DFT results

[r²SCAN] La₃SbN₂ (Pmmn), (001) surface, Sb-terminated, with 2 La beneath, from the bulk band edges: surface ionization energy = 2.7 eV
[HSE06] NaAgCdSe2 (P3m1), (11-20) surface, 6.5 Å film: surface ionization energy = 5.4 eV